First-principles data

formula	space group	case	theory	result
HfAl2Mn3	P4/mmm	[100], [001] shear strain component = +3.6%	DFT (PBEsol)	wavenumber of the lowest-lying optical phonon at the Brillouin zone centre (negative if imaginary) 119.4 cm⁻¹
Ru5Ni	P-6m2	ε_[1-100] = +1.2%, uniaxial	r2SCAN meta-GGA	wavenumber of the lowest-lying optical phonon at the Brillouin zone centre (negative if imaginary) 81.31 cm⁻¹
MoRh2Al	P4/mmm	-	DFT (PBEsol)	wavenumber of the lowest-lying optical phonon at the Brillouin zone centre (negative if imaginary) 144.5 cm⁻¹; phonon-limited basal-plane resistivity at 300 K 9.968 micro-ohm cm; c-axis electron-phonon resistivity at 300 K 7.222 micro-ohm cm; electron-phonon coupling strength λ 0.229; electron mean free path (EMFP) at 300 K 20.42 nm
MnPd2In	Fm-3m	at 10 GPa	DFT-LDA	wavenumber of the lowest-lying optical phonon at the Brillouin zone centre (negative if imaginary) 144.9 cm⁻¹
ScMnCuPt	F-43m	-	HSE06 hybrid DFT	wavenumber of the lowest-lying optical phonon at the Brillouin zone centre (negative if imaginary) 93.52 cm⁻¹
Ta2AlC MAX phase	P63/mmc	-2% equibiaxial strain in (11-20)	PET-MAD-S 1.6 (machine-learned potential)	wavenumber of the lowest-lying optical phonon at the Brillouin zone centre (negative if imaginary) 62.02 cm⁻¹
Sr2Zn3O5	Immm	-	MACE-MPA-0 (machine-learned potential)	wavenumber of the lowest-lying optical phonon at the Brillouin zone centre (negative if imaginary) 62.03 cm⁻¹
V2W	I4/mmm	on the lattice of Ta2W	HSE06 hybrid DFT	wavenumber of the lowest-lying optical phonon at the Brillouin zone centre (negative if imaginary) 106.9 cm⁻¹
VS2	R3m	ε_[1-100] = -1.2%, uniaxial	r2SCAN+D3(BJ)	wavenumber of the lowest-lying optical phonon at the Brillouin zone centre (negative if imaginary) 217.9 cm⁻¹
ordered Mg0.25Hg0.75S0.25Se0.5Te0.25	Cm	-	SevenNet-l3i5+D3(BJ) (machine-learned potential)	wavenumber of the lowest-lying optical phonon at the Brillouin zone centre (negative if imaginary) 12.98 cm⁻¹
ordered In0.75Al0.25N	Pm	-	CHGNet 0.3.0 (machine-learned potential)	wavenumber of the lowest-lying optical phonon at the Brillouin zone centre (negative if imaginary) 68.15 cm⁻¹
SiSSe	Cc	-	r2SCAN meta-GGA	wavenumber of the lowest-lying optical phonon at the Brillouin zone centre (negative if imaginary) 85.79 cm⁻¹; lattice thermal conductivity (κxx + κyy + κzz)/3 at 300 K 9.175 W/(m K); isotropic average of the lattice thermal conductivity tensor at 300 K in the absence of isotopic disorder 9.574 W/(m K)
ZnGa2SnN4	I-4	-	MACE-MPA-0+D3(BJ) (machine-learned potential)	wavenumber of the lowest-lying optical phonon at the Brillouin zone centre (negative if imaginary) 151.3 cm⁻¹
TiGeO4	P21/c	-	r2SCAN meta-GGA	wavenumber of the lowest-lying optical phonon at the Brillouin zone centre (negative if imaginary) 87.10 cm⁻¹; lattice thermal conductivity (κxx + κyy + κzz)/3 at 300 K 11.77 W/(m K); isotropic average of the lattice thermal conductivity tensor at 300 K in the absence of isotopic disorder 11.91 W/(m K)
ordered YSb0.2P0.8	Immm	[010], [001] shear strain component = +6.75%	DFT (PBEsol)	wavenumber of the lowest-lying optical phonon at the Brillouin zone centre (negative if imaginary) 70.54 cm⁻¹
Be2Si	Fm-3m	-	vdW-DF2	wavenumber of the lowest-lying optical phonon at the Brillouin zone centre (negative if imaginary) 318.5 cm⁻¹
CaCuRuGe2	I-4m2	-	DFT (PBEsol)	wavenumber of the lowest-lying optical phonon at the Brillouin zone centre (negative if imaginary) 120.3 cm⁻¹; phonon-limited basal-plane resistivity at 300 K 28.61 micro-ohm cm; c-axis electron-phonon resistivity at 300 K 39.97 micro-ohm cm; electron-phonon coupling strength λ 0.398; electron mean free path (EMFP) at 300 K 4.695 nm
LiBa2TiO6	Fm-3m	-	MACE-MPA-0 (machine-learned potential)	wavenumber of the lowest-lying optical phonon at the Brillouin zone centre (negative if imaginary) -55.77 cm⁻¹
AgAlGeS4	I-4	-	DFT-LDA	wavenumber of the lowest-lying optical phonon at the Brillouin zone centre (negative if imaginary) 66.24 cm⁻¹
V3Al	P4/mmm	-2.4% equibiaxial strain in (100)	AM05	wavenumber of the lowest-lying optical phonon at the Brillouin zone centre (negative if imaginary) 184.7 cm⁻¹
NbWC	P4/nmm	-	PET-MAD-S 1.6 (machine-learned potential)	wavenumber of the lowest-lying optical phonon at the Brillouin zone centre (negative if imaginary) 107.0 cm⁻¹
ordered K3AuI0.5Br1.5	C2	-	PET-MAD-S 1.6 (machine-learned potential)	wavenumber of the lowest-lying optical phonon at the Brillouin zone centre (negative if imaginary) 36.58 cm⁻¹
ordered Cd0.75Hg0.25Se0.25Te0.75	R3m	-	DFT-LDA	wavenumber of the lowest-lying optical phonon at the Brillouin zone centre (negative if imaginary) 20.44 cm⁻¹
NbCo2Ni	P4/mmm	-	r2SCAN meta-GGA	wavenumber of the lowest-lying optical phonon at the Brillouin zone centre (negative if imaginary) 178.1 cm⁻¹